Formula  Symmetry  Theory  Result  measured
trigonal CaZn(SO4)2  P-3, trigonal  DFT (r2SCAN)  E_hull 55 meV/atom; cohesive energy 4.61 eV atom⁻¹; calculated density 3.41 g cm⁻³  -
triclinic C16H14N2O4  P-1, triclinic  r2SCAN+rVV10  E_hull 215 meV/atom; cohesive energy 5.14 eV atom⁻¹; calculated density 1.51 g cm⁻³  -
Rb4MnSbCl12  P4/mmm  r2SCAN+U+rVV10  E_hull 0.0 meV/atom; calculated density 3.18 g cm⁻³; formation energy with SOC -1.636 eV atom⁻¹  -
monoclinic Cs2BaThS4  P2/m, monoclinic  r2SCAN+rVV10  E_hull 0.0 meV/atom; cohesive energy 4.87 eV atom⁻¹; calculated density 4.69 g cm⁻³; formation energy with SOC -2.069 eV atom⁻¹  -
hexagonal GdHS  P63/mmc, hexagonal  DFT (r2SCAN)  E_hull 0.0 meV/atom; cohesive energy 4.85 eV atom⁻¹; calculated density 6.72 g cm⁻³  -
orthorhombic RaCeS3  Pnma, orthorhombic  r2SCAN+rVV10  E_hull 0.0 meV/atom; cohesive energy 5.25 eV atom⁻¹; calculated density 5.28 g cm⁻³; formation energy with SOC -2.206 eV atom⁻¹  -
orthorhombic bismuth trifluoride  Cmcm, orthorhombic  DFT (r2SCAN)  E_hull 10 meV/atom; cohesive energy 3.83 eV atom⁻¹; calculated density 8.11 g cm⁻³; formation energy with SOC -2.447 eV atom⁻¹  BiF3 (cubic, Fm-3m): formation enthalpy = -910.4 kJ/mol (298 K); BiF3 (phase not stated): cohesive energy = 3.47 eV per atom (heats of formation), density = 8.25 g/cm³ (293 K)
CsRb2AlBi2  Ibam  r2SCAN+rVV10  E_hull 22 meV/atom; cohesive energy 2.33 eV atom⁻¹; calculated density 4.68 g cm⁻³; formation energy with SOC -0.436 eV atom⁻¹  -